crystal, symmetry, system, theory, remark, result
monoclinic Ba2LaNbO6 (111) surface, "C2/m, monoclinic", "outermost layer O, subsurface O and O", DFT-r2SCAN, -, "O surface-atom displacement along the outward normal, referenced to the slab center -0.46 angstrom"
hexagonal CsBeAs, "P63/mmc, hexagonal", -, DFT-PBEsol, -, lowest Γ-point phonon frequency excluding acoustic modes (imaginary reported as negative) 41.38 cm⁻¹
chalcopyrite AgGaSe2, I-42d, Ga vacancy, r2SCAN+rVV10 with HSE06 band edges, further charges may be stable, trap level Et − Ev (2+/−) 0.08 eV; trap depth Ec − Et (2+/−) 1.35 eV
tetragonal Li2Mg2SbBi, "P4mm, tetragonal", -, DFT-r2SCAN, -, ΔEf -0.5 eV/atom
MoPt2, Immm, +1.6% biaxial strain in the (100) plane, HISS, -, lowest Γ-point phonon frequency excluding acoustic modes (imaginary reported as negative) 108.7 cm⁻¹
monoclinic Hf2ZrNi4P4, "Pm, monoclinic", -, DFT-r2SCAN, -, 5d-projected electron count per Hf site in the occupied bands 3.2; occupied Hf 5d band centre relative to EF -3.59 eV; 4d-projected electron count per Zr site in the occupied bands 3.2; occupied Zr 4d band centre relative to EF -3.41 eV; 3d-projected electron count per Ni site in the occupied bands 8.9; occupied Ni 3d band centre relative to EF -2.56 eV
tetragonal SnTe3, "P4/mmm, tetragonal", -, r2SCAN+rVV10, -, magnetization M 0.0 μ_B/atom
MgNiSi, I4/mmm, -, DFT-r2SCAN, -, volume per atom 15 Å^3/atom
orthorhombic DyCoSn (101) surface, "Pnma, orthorhombic", "outermost layer DySn, subsurface Dy", DFT-r2SCAN, -, electron work function 3.4 eV
TaNb12Sb3, Pmmm, -, DFT-r2SCAN, -, Vzz at the Ta nucleus -5.24 ×10²¹ V/m²; electric field gradient asymmetry η at the tantalum nucleus 0.15; magnitude of CQ(Ta) 402 MHz; highest Ta NQR frequency 85.9 MHz
Sr4Bi2O9, P21/c, "Bi vacancy, site 2b at 0.5 0 0, in equilibrium with the phases into which the crystal would decompose", r2SCAN with HSE06 band edges, further charges may be stable, formation energy E_f of the defect with charge +2 for a Fermi level at the top of the valence band 2.81 eV; formation energy E_f of the defect with charge +1 for a Fermi level at the top of the valence band 4.07 eV; formation energy E_f of the defect with charge 0 for a Fermi level at the top of the valence band 5.26 eV; formation energy E_f of the defect with charge -1 for a Fermi level at the top of the valence band 6.70 eV; formation energy E_f of the defect with charge -2 for a Fermi level at the top of the valence band 8.52 eV
orthorhombic KGdAuSe3, "Cmcm, orthorhombic", -, r2SCAN+rVV10, -, DOS at EF with SOC 0.61 per eV per atom
monoclinic C20H12Ag2O4, "C2/c, monoclinic", -, r2SCAN+rVV10, -, compression modulus 18 GPa
monoclinic Y5ZrN6, "C2/m, monoclinic", -, DFT-r2SCAN, -, product of resistivity and electron mean free path along the least favourable axis 29.0 ×10⁻¹⁶ Ω m²
rhombohedral Pb3SnSe3Te, "R3m, rhombohedral", "(0001) biaxial strain, ε = -2%", DFT-r2SCAN, -, volume per atom 30 Å^3/atom
CdSiF6, R-3, -, PET-MAD-S 1.6 (machine-learned potential), -, compression modulus 27 GPa
orthorhombic Pb2MgTeO8, "Cmmm, orthorhombic", -, DFT-r2SCAN, -, E above hull 32 meV atom⁻¹; energy of cohesion 4.04 eV/atom; mass density 7.61 g cm⁻³; SOC-corrected formation energy -1.296 eV/atom
hexagonal DyPt2In, "P63/mmc, hexagonal", -, DFT-r2SCAN, -, reflectance (λ = 450 nm) 45 %; reflectance (λ = 550 nm) 48 %; reflectance (λ = 633 nm) 56 %; reflectance (λ = 650 nm) 57 %
hexagonal Sc2ZnC, "P63/mmc, hexagonal", -, DFT-r2SCAN, -, Vzz at the Sc nucleus 1.48 ×10²¹ V/m²; electric field gradient asymmetry η at the scandium nucleus 0.00; magnitude of CQ(Sc) 7.89 MHz; highest Sc NQR frequency 1.69 MHz; Vzz at the Zn nucleus -3.50 ×10²¹ V/m²; electric field gradient asymmetry η at the zinc nucleus 0.00
K4CeY3Se8, R-3m, -, r2SCAN+rVV10, -, average net Bader charge per K atom 0.80 e; average net Bader charge per Ce atom 1.80 e; average net Bader charge per Y atom 1.98 e; average net Bader charge per Se atom -1.37 e
triclinic KBa2CrCl8, "P-1, triclinic", -, DFT-HSE06, -, "calculated smallest direct band-gap energy Eg,dir 3.59 eV"
monoclinic Si2Se3, "Cm, monoclinic", -, r2SCAN+rVV10, -, magnetization M 0.0 μ_B/atom
triclinic In2AlGaS4, "P1, triclinic", using the In2AlGaSe4 cell parameters, BEEF-vdW, -, calculated lowest direct band-gap energy E_dir 2.201 eV
tetragonal Zr3MoRh2, "P4/mmm, tetragonal", "substitutional Ti impurity at the Zr site (14-fold site), 1/12 substitution", DFT-r2SCAN, -, mean density of states in a window of roughly ±0.4 eV centred on EF 0.643 states/eV per atom